DFT results

Bi3AgBa2 [Pmm2]; r²SCAN+rVV10; average QTAIM atomic volume of Ba 30.9 Å³; average QTAIM atomic volume of Ag 30.3 Å³; average QTAIM atomic volume of Bi 42.5 Å³
CaNi2Si3 [Cmcm]; r2SCAN; average QTAIM atomic volume of Ca 13.5 Å³; average QTAIM atomic volume of Ni 13.0 Å³; average QTAIM atomic volume of Si 16.1 Å³
Au3PtSr2Ge4 [P-4m2]; r2SCAN; average QTAIM atomic volume of Sr 18.6 Å³; average QTAIM atomic volume of Pt 24.4 Å³; average QTAIM atomic volume of Au 25.2 Å³; average QTAIM atomic volume of Ge 18.5 Å³
RuK2Rb2O4 [C2/m]; r2SCAN; average QTAIM atomic volume of Rb 25.9 Å³; average QTAIM atomic volume of K 19.6 Å³; average QTAIM atomic volume of Ru 17.4 Å³; average QTAIM atomic volume of O 17.1 Å³
ordered Mg0.5Cd0.5Se0.5S0.5 [P3m1]; r²SCAN+rVV10; average QTAIM atomic volume of Mg 6.7 Å³; average QTAIM atomic volume of Cd 21.0 Å³; average QTAIM atomic volume of Se 35.5 Å³; average QTAIM atomic volume of S 38.5 Å³
AuLa [Pnma]; r2SCAN; average QTAIM atomic volume of La 24.0 Å³; average QTAIM atomic volume of Au 31.3 Å³
Y3Mn2Ni7 [R-3m]; r2SCAN; average QTAIM atomic volume of Y 14.8 Å³; average QTAIM atomic volume of Mn 13.0 Å³; average QTAIM atomic volume of Ni 15.5 Å³
InAcLi2O4 [I-42m]; r2SCAN; average QTAIM atomic volume of Li 3.2 Å³; average QTAIM atomic volume of In 13.7 Å³; average QTAIM atomic volume of Ac 21.5 Å³; average QTAIM atomic volume of O 15.9 Å³
Zn4Mg2Y [Immm]; r2SCAN; average QTAIM atomic volume of Y 16.0 Å³; average QTAIM atomic volume of Mg 7.9 Å³; average QTAIM atomic volume of Zn 25.4 Å³
CeLaGe4 [I-4m2]; r2SCAN; average QTAIM atomic volume of La 23.4 Å³; average QTAIM atomic volume of Ce 22.7 Å³; average QTAIM atomic volume of Ge 24.0 Å³
GaCuPt [P3m1]; r2SCAN; average QTAIM atomic volume of Pt 18.6 Å³; average QTAIM atomic volume of Cu 11.3 Å³; average QTAIM atomic volume of Ga 11.7 Å³
Bi4ZnBa4 [P42/nmc]; r²SCAN+rVV10; average QTAIM atomic volume of Ba 31.5 Å³; average QTAIM atomic volume of Zn 18.2 Å³; average QTAIM atomic volume of Bi 55.9 Å³
Pd2Ca2Sr3 [C2/m]; r2SCAN; average QTAIM atomic volume of Sr 28.1 Å³; average QTAIM atomic volume of Ca 26.0 Å³; average QTAIM atomic volume of Pd 52.4 Å³
ZrRhGe [P-62m]; r2SCAN; average QTAIM atomic volume of Zr 13.5 Å³; average QTAIM atomic volume of Rh 19.9 Å³; average QTAIM atomic volume of Ge 17.4 Å³
Zr3CTe3 [P21/m]; r2SCAN; average QTAIM atomic volume of Zr 14.5 Å³; average QTAIM atomic volume of C 16.9 Å³; average QTAIM atomic volume of Te 34.6 Å³
Pd4ScCa3 [P4/mmm]; r2SCAN; average QTAIM atomic volume of Ca 13.5 Å³; average QTAIM atomic volume of Sc 11.0 Å³; average QTAIM atomic volume of Pd 28.2 Å³